Calculated properties

crystal	symmetry	case	method	computed direct band gap [eV]
famatinite-type InGa3P4	-	cell parameters taken from InAl3P4	DFT-LDA	1.332
WMoS3Se	No. 6	nanosheet, thickness of 2 layers	HSE	1.865
Ga2AlBN4	No. 8	under 6 GPa	HSE	2.999
half-Heusler HfPtGe	No. 216	-	GW (G₀W₀@PBE)	1.769